We ran r2SCAN on Ni5Al2Ge in I4/mmm and found that its conventional cell volume is 182.4 Å³ and its number of formula units Z is 2.
We ran r2SCAN on LaYAu in Pnma and found that its unit cell volume (12 atoms) is 343.8 Å³.
When NaHfZrN3 in C2/m is calculated with MACE-MPA-0 (machine-learned potential), the unit cell volume (Z = 4) is 312.3 Å³.
When Be12Ta in I4/mmm is calculated with PBE, the volume of the unit cell (26 atoms) is 226.5 Å³ and the volume per atom is 8.713 Å³.
We ran PET-OMat-S (machine-learned potential) on SrHg3 in P63/mmc and found that its conventional cell volume is 228.2 Å³ and its number of formula units Z is 2.
We ran r2SCAN+D4 on W2MoSe6 in P-62m and found that its unit-cell volume is 204.8 Å³ and its number of atoms in the cell is 9.
We ran rVV10 on Zr3TaTe8 in R-3m and found that its unit-cell volume (hexagonal axes, Z = 3) is 1128 Å³.
When Ni14GaSi in P4/mmm is calculated with r2SCAN, the volume of the conventional unit cell is 170.6 Å³ and the number of formula units Z is 1.
When Sc3Pt2Sn3 in P-62m is calculated with GAM, the unit cell volume (Z = 1) is 165.6 Å³.
We ran PET-MAD-S 1.6 (machine-learned potential) on BaZrO2 in R3m and found that its cell volume V (hexagonal axes, Z = 3) is 240.7 Å³.
We ran PBE on Pb2ZnSe3 in I4/mmm and found that its cell volume (Z = 2) is 328.6 Å³.
We ran revTPSS on Nb3Mo3Al2 in R32 and found that its conventional cell volume (hexagonal axes) is 385.0 Å³ and its number of atoms in the cell is 24.
We ran PBEsol on zinc blende lead(II) selenide and found that its cell volume is 312.5 Å³ and its number of formula units Z is 4.
We ran AM05 on LiAlTe2 in P-3m1 and found that its unit-cell volume (Z = 1) is 94.92 Å³.
We ran r2SCAN on ZrNbFe2AsP in Pmn2_1 and found that its unit-cell volume is 165.5 Å³ and its number of atoms in the cell is 12.
When Sc3CoB2C2 in Imm2 is calculated with PET-OMat-S (machine-learned potential), the volume of the unit cell (16 atoms) is 191.2 Å³ and the volume per atom is 11.95 Å³.
When trirutile nickel antimonate is calculated with r2SCAN+U, the unit cell volume (Z = 2) is 201.1 Å³.
We ran MACE-MPA-0 (machine-learned potential) on MgZrZn2 in P4/mmm and found that its unit cell volume is 71.21 Å³, its number of formula units Z is 1 and its volume per atom is 17.80 Å³.
We ran LAK on hcp palladium and found that its volume of the unit cell is 32.85 Å³ and its number of atoms in the cell is 2.
We ran r2SCAN+D3(BJ)-ATM on BaRh2Sn in R-3m and found that its cell volume V (hexagonal axes) is 299.6 Å³ and its number of formula units Z is 3.
When cesium tetrachlorochromate(II) in I4_1md is calculated with PBE, the unit cell volume (28 atoms) is 982.5 Å³.
We ran r2SCANh on 1:2 ordered perovskite barium magnesium niobate and found that its volume of the conventional unit cell (Z = 1) is 204.5 Å³.
When ZrWGe2Si2 in P4mm is calculated with PET-OMAD-S (machine-learned potential), the unit-cell volume is 92.74 Å³ and the number of formula units Z is 1.
We ran PBEsol on antiperovskite La3InN in Pm-3m and found that its volume of the conventional unit cell is 130.2 Å³ and its number of formula units Z is 1.
We ran r2SCAN+rVV10 on HgGa2Si6S2 in P-3m1 and found that its volume of the conventional unit cell is 242.6 Å³, its number of atoms in the cell is 11 and its volume per atom is 22.05 Å³.
We ran r2SCAN on CoPdO3 in R-3 and found that its cell volume V (hexagonal axes, Z = 6) is 296.2 Å³.
We ran MACE-MPA-0 (machine-learned potential) on RhCoInAl in F-43m and found that its cell volume is 233.6 Å³, its number of formula units Z is 4 and its volume per atom is 14.60 Å³.
When Fe2O3 in I-4m2 is calculated with PBE, the conventional cell volume (10 atoms) is 138.7 Å³ and the volume per atom is 13.87 Å³.
When carobbiite (potassium fluoride) is calculated with PET-OMAD-S (machine-learned potential), the unit cell volume (8 atoms) is 149.7 Å³.
When Ca3PdCu in P2_1/m is calculated with optB88-vdW, the unit cell volume (10 atoms) is 254.2 Å³.
We ran r2SCAN+rVV10 on Hf2TiSe3Te3 in Cm and found that its volume of the unit cell is 488.7 Å³ and its number of atoms in the cell is 18.
We ran PBE+D3(BJ) on bismuth(III) telluride in Pnma and found that its unit cell volume is 663.3 Å³ and its number of formula units Z is 4.